Computed values

BaAuH [P4/nmm] was studied in r2SCAN+rVV10, where its unit cell volume (Z = 2) equals 142.0 Å³.

Ra₂GeO₄ [Cmce] was studied in DFT-r2SCAN, where its unit cell volume equals 1035 Å³, its number of atoms in the cell equals 56 and its volume per atom equals 18.49 Å³.